First-principles data

When Sc4RhPt2 [R-3m] is calculated with DFT-r2SCAN, the DOS at E_F is 0.37 per eV per atom.
We ran DFT-r2SCAN on Sc8AgTe3 [Pm] and found that its DOS at E_F is 0.89 per eV per atom.
We ran DFT-r2SCAN on La2PdGe3 [Imm2] and found that its DOS at E_F is 0.38 per eV per atom.
We ran DFT-r2SCAN on Ho5Ni2In4 [Pbam] and found that its DOS at E_F is 0.60 per eV per atom.
When Ba2Zn3AlGe4 [P-4m2] is calculated with DFT-r2SCAN, the DOS at E_F is 0.16 per eV per atom.
When La5YMg6 [Cmmm] is calculated with DFT-r2SCAN, the DOS at E_F is 1.00 per eV per atom.
We ran DFT-r2SCAN on Y5Ru4Sn [P4/mmm] and found that its DOS at E_F is 0.47 per eV per atom.
We ran r²SCAN+rVV10 on NiHfTe [Cmcm] and found that its DOS at E_F is 0.51 per eV per atom.
We ran DFT-r2SCAN on BaCu2Al3 [Cmcm] and found that its DOS at E_F is 0.21 per eV per atom.
When MgZr2Ru5B2 [P4/mbm] is calculated with DFT-r2SCAN, the DOS at E_F is 0.76 per eV per atom.
When In2Ga9Al [P4/mmm] is calculated with DFT-r2SCAN, the DOS at E_F is 0.41 per eV per atom.